## Ba4Ag2O (P21/m, no. 11)
DFT (r2SCAN) results
net moment per formula unit: 0.00 μB

## AgCu2TaTe4 (P-42m, no. 111)
r2SCAN+rVV10 results
total magnetic moment per formula unit: 0.00 μB

## Co3PdSb4 (P63/mmc, no. 194)
DFT (r2SCAN) results
net moment: 0.00 μB/formula unit

## BaCaYRu4Si4 (Cmmm)
DFT (r2SCAN) results
total magnetic moment per formula unit: 0.00 μB

## La2Ni2Se (Cmmm, no. 65)
DFT (r2SCAN) results
net magnetic moment: 0.00 μB/formula unit

## SrGaAl (P63/mmc)
DFT (r2SCAN) results
magnetic moment per formula unit: 0.00 μB

## SrCaO2 (R-3m)
DFT (r2SCAN) results
magnetic moment: 0.00 μB per formula unit

## Mn2FeTiO6 (P1)
r2SCAN+U results
net magnetic moment: 4.0 μB per formula unit

## ruthenium monosilicide (RuSi) (I4/mmm, no. 139)
DFT (r2SCAN) results
total spin moment: 0.00 μB/formula unit

## Sc6ZnAlO2 (Fm-3m, no. 225)
DFT-PBE results
total magnetic moment: 0.00 μB/formula unit

## spinel cadmium chromium sulfide (Fd-3m, no. 227)
hybrid DFT (HSE06) results
total magnetic moment: 6.00 μB/formula unit

## TaGeSi (P3212, no. 153)
DFT (r2SCAN) results
net moment: 0.00 μB/formula unit